Simulation summary

1. C54-titanium disilicide, at 2 GPa: r2SCAN meta-GGA calculated band gap Eg 0.00 eV; vs expt.: TiSi2 (face-centred orthorhombic, Fddd) at ambient pressure: band gap = 0 eV (a metal, no gap)
2. LiBeF3 (lithium trifluoroberyllate) (No. 69): r²SCAN+rVV10 ΔEf -3.32 eV/atom; vs expt.: LiBeF3 (phase not stated): formation enthalpy = -1632.6 kJ/mol
3. Li2SeBr6 (No. 148): r²SCAN+rVV10 volume per atom 25.7 A^3/atom
4. GdC6 (gadolinium carbide) (No. 166), U: 5, valence: 3: r²SCAN+U, with Gd³⁺ and U = 5 eV energy position of the topmost occupied 4f state from r²SCAN+U -8.8 eV, position of the lowest unoccupied 4f level (r2SCAN+U) 3.0 eV
5. AgRuF7 (silver ruthenium fluoride) (No. 12): r2SCAN meta-GGA ΔEf -1.73 eV/atom
6. chalcopyrite CuGaSe2 (I-42d): r2SCAN meta-GGA magnetic moment per atom 0.00 μB/atom
7. LaBeAlSi2 (P3m1): r2SCAN meta-GGA D_calc 3.73 g/cm^3, cohesive energy (E_coh) 4.46 eV/atom, DOS at the Fermi level 0.153 per eV per atom
8. CaGe4Sb3Te2 (No. 166): r²SCAN, from the optical spectrum free-carrier plasma energy 3.56 eV